We ran DFT (r2SCAN) on Hf$_{3}$NiIr$_{2}$GaAl$_{2}$ (space group #38) and found that its resistivity times mean free path along worst axis is 113 ×10⁻¹⁶ Ω m². We ran DFT (r2SCAN) on V$_{9}$O$_{22}$ (space group #11) and found that its formation energy is -2.46 eV per atom. We ran DFT (r2SCAN) on HgPb$_{3}$S$_{2}$Se$_{2}$ (space group #25) and found that its density is 7.824 g/cm³, its mean distance to the nearest neighbour is 2.829 Å, its lattice constant a is 4.279 Å, its lattice constant b is 5.959 Å, its lattice constant c is 8.693 Å and its mean distance from the Pb site to its 4 nearest neighbours is 2.956 Å. When KY$_{4}$Th$_{3}$As$_{6}$Te$_{2}$ (space group #166) is calculated with DFT (r2SCAN), the bulk modulus is 67 GPa.